Simulation summary

crystal  space group  theory  result
Ni₂CuAuSn₈  I4/mmm  PET-OMat-S (machine-learned potential)  Hill shear modulus 14.20 GPa; modulus of elasticity (Hill average) 39.90 GPa; maximum zone-centre vibrational frequency of the computational cell 152.0 cm⁻¹; ΔE_mix vs. P4/mmm NiCuSn₄ and P4/mmm NiAuSn₄ 6.866 meV/atom; ν (Hill average) 0.405; isotropic aggregate V_P 3.312 km/s
Mo₃CrGa₂C₂  P3m1  r2SCAN  ΔH_f -0.1 eV/atom